Within r2SCAN, NbRh6Ga5 (space group Immm) is found to have an energy above hull of 30 meV/atom, a cohesive energy of 5.12 eV/atom, a states at Fermi level of 0.34 per eV per atom, an unenhanced Sommerfeld coefficient of 9.7 mJ/(mol K²) and a density of 10.46 g/cm³.